Calculated properties

formula  symmetry  case  method  remark  result
Zr3Cr2N5  C2/m  (100)-oriented surface, film 8.8 angstroms in thickness  PET-OMat-S (machine-learned potential)  -  E_surf 1.81 J m-2
BiScS3  P21/m  hydrogen interstitial (H_i), optimal growth conditions for forming the defect  r2SCAN+rVV10 with HSE06 band edges  -  formation energy E_f of the defect with charge +1 for a Fermi level at the top of the valence band 0.01 eV; formation energy E_f of the defect with charge -1 for a Fermi level at the top of the valence band 2.96 eV
dolomite-type BaTi(BO3)2  R-3  interstitial Ti  r2SCAN with HSE06 band edges  further charges may be stable; The perfect crystal gains by a distortion that a defect or a carrier set off in another calculation, so it is probably unstable at 0 K, and these numbers are for the undistorted form  free-to-bound emission linewidth at room temperature (hole capture in charge state +3) 0.73 eV
Sc2NiRu3  R-3m  -  r²SCAN  -  stiffness matrix element C11 304 GPa; stiffness matrix element C12 194 GPa; stiffness matrix element C13 112 GPa; stiffness matrix element C33 301 GPa; stiffness matrix element C44 64.3 GPa; stiffness matrix element C14 13.8 GPa
BAs(110)/Mo interface  -  -  r2SCAN with HSE06 band edges  this method failed a lab check: a barrier's change between two contacts on one III–V crystal; this method failed a lab check: a barrier's change between two nitrides or other such compounds on Si or Ge  n-type SBH 1.37 eV; p-type SBH 0.395 eV
ZnNi5Se8  F-43m  -  r²SCAN  -  volume 18.5 A^3/atom
Pt2Ge  I4/mmm  -  PBEsol + spin-orbit coupling  -  phonon cutoff energy 33 meV
TbRhIn5  P4/mmm  (100)-oriented surface, top layer 3 In, then TbRhIn2  r²SCAN  -  vacuum work function 4.42 eV
Na4Ag2PSb  Amm2  substitutional germanium impurity at the antimony site (Ge_Sb), substituted fraction x = 1/4  DFT-LDA  doubtful: it includes the strain energy of another functional's geometry  substitution energy 1.51 eV
CoNi4Pd3  I4/mmm  -  r²SCAN  -  Co-site V_zz 5.28 ×10²¹ V/m²; quadrupole asymmetry parameter for cobalt 0.00; absolute value of the nuclear quadrupole coupling constant of cobalt 53.6 MHz; max. NQR freq. (Co) 11.5 MHz
LiNbO3-type ZnTiO3  R3c  (11-20) surface  r2SCAN+U  -  E_ads(NH3) on a metal or metalloid ion -1.41 eV
La2MgPt4Sb3  P-4m2  -  r²SCAN  -  N(E_F) with SOC 0.48 per eV per atom